First-principles data

NiSrN (P42/mmc) by r2SCAN -> volume of the conventional unit cell 99.24 Å³, number of formula units Z 2, volume per atom 16.54 Å³
rock salt RbF (Fm-3m) by r2SCAN -> volume of the conventional unit cell 179.0 Å³, number of formula units Z 4, volume per atom 22.38 Å³
MoZrHfSi2 (Cmmm) by HISS -> volume of the conventional unit cell (Z = 4) 332.5 Å³
SnGeO4 (P-421m) by rigid-ion Morse (force field) -> volume of the conventional unit cell 127.5 Å³, number of formula units Z 2
stishovite (SiO2) (P42/mnm) by PBEsol -> volume of the conventional unit cell (6 atoms) 46.87 Å³, volume per atom 7.812 Å³
CoPd3Ge2Si2 (Pm) by PBEsol -> volume of the conventional unit cell 117.4 Å³, number of atoms in the cell 8
Hf2CuSi4 (Cmcm) by r2SCAN -> volume of the conventional unit cell (28 atoms) 434.6 Å³
Ta2B (Cmcm) by r2SCAN -> volume of the conventional unit cell 162.8 Å³, number of formula units Z 4
Al3PtSr (Fmm2) by HSE06 -> volume of the conventional unit cell 416.0 Å³, number of atoms in the cell 20, volume per atom 20.80 Å³
Al12W (Im-3) by r2SCAN -> volume of the conventional unit cell (26 atoms) 428.5 Å³, volume per atom 16.48 Å³
Mn3IrH (P63/mmc) by r2SCAN -> volume of the conventional unit cell (Z = 2) 115.2 Å³
Hg3Se2Te (P-3m1) by PET-OMat-S (machine-learned potential) -> volume of the conventional unit cell 156.1 Å³, number of atoms in the cell 6
Sn3AlV12 (Pmmm) by r2SCAN -> volume of the conventional unit cell (16 atoms) 235.8 Å³
Sr2BN2F (Pnma) by HSE06 -> volume of the conventional unit cell (24 atoms) 394.1 Å³
delafossite AlAgO2 (R-3m) by r2SCAN -> volume of the conventional unit cell (hexagonal axes, Z = 3) 132.1 Å³
InAgS2 (R-3m) by PBE -> volume of the conventional unit cell (hexagonal axes) 246.3 Å³, number of formula units Z 3
Cd2MnI6 (P-31m) by rVV10 -> volume of the conventional unit cell 320.4 Å³, number of atoms in the cell 9
Y2SbNbO8 (C2) by PBEsol -> volume of the conventional unit cell 291.7 Å³, number of formula units Z 2
Ra2H2Te (I4/mmm) by r²SCAN+rVV10 -> volume of the conventional unit cell 289.4 Å³, number of atoms in the cell 10
CrRbF3 (C2/c) by r²SCAN+U -> volume of the conventional unit cell (Z = 8) 610.8 Å³
Sn2ZnCa2 (C2/m) by r2SCAN -> volume of the conventional unit cell (Z = 4) 528.8 Å³, volume per atom 26.44 Å³
ordered BaTe0.75Se0.25 (Im-3m) by r2SCAN -> volume of the conventional unit cell (16 atoms) 585.6 Å³
NiPt (P-6m2) by LDA -> volume of the conventional unit cell (2 atoms) 25.61 Å³
Ag2GeO3 (P212121) by HSE06 -> volume of the conventional unit cell (Z = 4) 352.8 Å³, volume per atom 14.70 Å³
Al5V (R-3c) by PBE -> volume of the conventional unit cell (hexagonal axes) 553.4 Å³, number of atoms in the cell 36
9R-BaMnO3 (R-3m) by PBEsol (remark: not the ground state) -> volume of the conventional unit cell (hexagonal axes, Z = 9) 576.9 Å³, volume per atom 12.82 Å³
Ta2O4ICl (Amm2) by r²SCAN+rVV10 -> volume of the conventional unit cell (16 atoms) 278.2 Å³, volume per atom 17.39 Å³
AlGaPAs (R3m) by PET-MAD-S 1.6+D3(BJ) (machine-learned potential) -> volume of the conventional unit cell (hexagonal axes) 255.2 Å³, number of atoms in the cell 12, volume per atom 21.27 Å³
GaIn3AsSb3 (Pmm2) by PBEsol -> volume of the conventional unit cell 251.6 Å³, number of formula units Z 1
GdFe2B2 (I4/mmm) by r2SCAN -> volume of the conventional unit cell 122.9 Å³, number of atoms in the cell 10
HfBaO2F2 (R3m) by SevenNet-0 (machine-learned potential) -> volume of the conventional unit cell (hexagonal axes) 267.4 Å³, number of formula units Z 3
W2TiTe2Se4 (P3m1) by r²SCAN+rVV10 -> volume of the conventional unit cell (Z = 1) 209.0 Å³, volume per atom 23.22 Å³